Crystal  Symmetry  Theory  Result
ZrS2I2  C2/m  rVV10  conventional cell volume (20 atoms) 632.7 Å³
InLi3H8N4  I-4  DFT (PBEsol)  unit cell volume (32 atoms) 322.7 Å³; volume per atom 10.08 Å³
MnRhPdAs  P4/nmm  r2SCAN meta-GGA  unit cell volume (8 atoms) 117.9 Å³
BaAl2TiO6  R32  SevenNet-l3i5+D3(BJ) (machine-learned potential)  unit cell volume (hexagonal axes, 30 atoms) 322.5 Å³
Bi12Se19  C2/m  r²SCAN+rVV10  cell volume V (62 atoms) 1795 Å³
SnB2O5  P21/c  HSE06 hybrid DFT  unit cell volume (32 atoms) 269.4 Å³
GaSb3Se3Te3  P3m1  PBE+D3(BJ)  cell volume V (10 atoms) 289.6 Å³; volume per atom 28.96 Å³
silver gallium ditelluride (AgGaTe2)  Pmn21  PET-OMat-S (machine-learned potential)  unit cell volume 257.1 Å³; number of formula units Z 2; volume per atom 32.13 Å³
L12 Pt3Fe  Pm-3m  r²SCAN+rVV10  cell volume 58.19 Å³; number of formula units Z 1
PtNi7Si4  Pmm2  DFT (PBEsol)  volume of the unit cell 135.0 Å³; number of formula units Z 1
Zr2Sn  P4/nmm  r2SCAN meta-GGA  unit-cell volume 138.2 Å³; number of formula units Z 2; volume per atom 23.04 Å³
Li2HgPb  Fm-3m  r²SCAN+rVV10  conventional cell volume 306.7 Å³; number of atoms in the cell 16
hexagonal boron nitride  -  rev-vdW-DF2  cell volume V (Z = 2) 35.78 Å³
KNaLiP  R3m  r2SCAN meta-GGA  volume of the unit cell (hexagonal axes, Z = 3) 316.3 Å³
InAl2Ga3N6  P1  r2SCAN meta-GGA  unit cell volume 139.7 Å³; number of atoms in the cell 12; volume per atom 11.64 Å³
Ni2Ga3  P-3m1  DFT (PBEsol)  cell volume (5 atoms) 67.49 Å³